Computed values

- Na3Fe4O8 (P1), transition: Curie: r²SCAN fit to orders MFA Curie temperature from a fit to different magnetic orderings 1751 K, Curie-Weiss temperature from energy mapping -1828 K, spin-wave bandwidth (total-energy mapping method) 221 meV
- ilmenite-type MnNiO<sub>3</sub>, transition: Curie: r²SCAN+U fit to orders MFA Curie temperature from a fit to different magnetic orderings 307 K, Curie-Weiss temperature from energy mapping -184 K, spin-wave bandwidth (total-energy mapping method) 76 meV, spin wave stiffness coefficient from exchange constants fitted to spin configurations 559 meV Å²
- NiF<sub>3</sub> (R-3): r²SCAN+U fit to orders, mean field MFA Curie temperature from a fit to different magnetic orderings 99 K
- KCr5O2N4 (P-3m1), transition: Curie: r²SCAN fit to orders, mean field MFA Curie temperature from a fit to different magnetic orderings 717 K